First-principles data

[r²SCAN] PtSiS (P213): conventional cell volume (12 atoms) = 196.0 Å³
[GAM] Hf4AuZn (Cmmm): conventional cell volume (12 atoms) = 246.3 Å³, volume per atom = 20.53 Å³
[GFN1-xTB (tight binding)] TaW2MoSe8 (Pmm2): conventional cell volume (Z = 1) = 225.3 Å³
[r2SCAN+rVV10] LaOI (Imm2): conventional cell volume = 3367 Å³, number of formula units Z = 42
[r²SCAN] MnPd6Cu (Fm-3m): conventional cell volume = 465.3 Å³, number of formula units Z = 4, volume per atom = 14.54 Å³
[SevenNet-l3i5 (machine-learned potential)] Pt4Se3S (Pm-3m): conventional cell volume = 145.0 Å³, number of atoms in the cell = 8
[r²SCAN] GaAlSb2 (C2/m): conventional cell volume (8 atoms) = 185.5 Å³, volume per atom = 23.18 Å³
[PET-OMat-S (machine-learned potential)] Au3GaSe4 (I-42m): conventional cell volume = 412.3 Å³, number of formula units Z = 2